Within r2SCAN+rVV10, CsTl7(TeO3)4 (space group P1) is found to have a M_tot of 0.00 μB per formula unit.
Within r2SCAN+rVV10, CaYSbSe4 (space group P2/m) is found to have a total spin moment of 0.00 μB per formula unit.